Compound  Symmetry  System  Method  Remark  Result  experimental value
C4H6N2O4  P-1  -  DFT (LDA)  doubtful  reciprocal of the direction-averaged inverse hole effective mass 3.358 mₑ  -
hexagonal Fe$_{3}$VZr$_{2}$  P6$_{3}$/mmc, No. 194  -  r²SCAN + spin-orbit coupling  -  orbital moment of V for a-axis magnetisation -0.026 Bohr magnetons  -
amorphous Zn$_{20}$Sn$_{20}$O$_{60}$ (at.%)  -  point defect C$_\text{i}$, averaged over sites  DFT-HSE06  this method missed its lab check; a learned potential made the glass; only 1 of 6 sites gave a value  vertical level position in the gap measured from E$_{V}$, charge change +3 to +4 -0.48 eV; energy separation from the vertical +3 → +4 level up to the conduction band edge 3.15 eV; vertical level position in the gap measured from E$_{V}$, charge change +3 to +2 2.66 eV; energy separation from the vertical +3 → +2 level up to the conduction band edge 0.00 eV; vertical level position in the gap measured from E$_{V}$, charge change 0 to +1 0.64 eV; energy separation from the vertical 0 → +1 level up to the conduction band edge 1.76 eV  -
CdZnTe2  Cm  -  r²SCAN+rVV10 with HSE06 band edges  only lower bounds  p-type Fermi-level pinning energy relative to the valence band maximum -0.48 eV; n-type Fermi-level limit below the conduction band edge 0.13 eV  -
orthorhombic BrLa$_{3}$O$_{4}$  Cmcm, No. 63  -  DFT-HSE06  -  theoretical bandgap 5.3 eV  -
trigonal strontium zinc tantalate  P-3m1, No. 164  -  DFT-r2SCAN  -  electron band mass 0.87 mₑ  -
bixbyite indium oxide  -  Mo$_\text{In}$-Sn$_\text{In}$ pair  DFT-r2SCAN  -  (4+/3+) defect level above the top of the valence band 0.74 eV; (3+/2+) defect level above the top of the valence band 1.39 eV  -
α-quartz BeF2  P3121  -  DFT-r2SCAN  -  principal EFG component V$_{zz}$ at the Be site 0.036 ×10²¹ V/m²; (V$_{xx}$ − V$_{yy}$)/V$_{zz}$ at the Be site 0.64; magnitude of C$_{Q}$(Be) 0.046 MHz; highest zero-field quadrupole resonance frequency of the Be nuclei 0.025 MHz; principal EFG component V$_{zz}$ at the F site 10.0 ×10²¹ V/m²; (V$_{xx}$ − V$_{yy}$)/V$_{zz}$ at the F site 0.23  -
BaPd5Sn3  Cmcm  -  DFT-r2SCAN  -  magnetization M 0.0 μB/atom  -
W2TiSiC4  P3m1  -  DFT-PBEsol  -  density of electronic states g(E) within roughly 0.2 eV on either side of the Fermi level 0.458 states/eV per atom; Voigt–Reuss–Hill shear modulus 60.57 GPa; Young's modulus (Voigt–Reuss–Hill average) 166.4 GPa; elastic stiffness c11 305.1 GPa; elastic stiffness c12 169.1 GPa; elastic stiffness c13 169.8 GPa  -
monoclinic As$_{2}$O$_{7}$SrTl$_{2}$  C2, No. 5  -  DFT-r2SCAN  -  density 6.02 g/cm^3; formation energy with respect to competing phases 18 meV/atom; E$_{coh}$ 4.32 eV per atom  -
Sr4Pt  P2/m  -  DFT-r2SCAN  -  density of electronic states g(E) within roughly 0.4 eV on either side of the Fermi level 0.759 states/eV per atom  -
rhombohedral Cu$_{3}$Se$_{3}$TaTe  R3m, No. 160  -  DFT-r2SCAN  -  specific isochoric heat capacity c$_{v}$ at T = 298 K 0.258 J g⁻¹ K⁻¹  -
FeSi-type manganese monosilicide  -  under biaxial strain of +2.25% in the (001) plane  DFT-r2SCAN  -  theoretical bandgap 0.0 eV  unstrained MnSi (P213): band gap 0 eV (a metal, no gap)
tetragonal Pt$_{8}$Ti  I4/mmm, No. 139  absolute temperature 300 K  DFT-r2SCAN  -  3rd-order/2nd-order force ratio in percent for thermal displacements with classical statistics 16; percentage contribution of four-phonon processes to the scattering of heat-carrying phonons 6  -
orthorhombic AlCaGe  Pnma, No. 62  -  DFT-r2SCAN  -  density 3.56 g/cm^3  -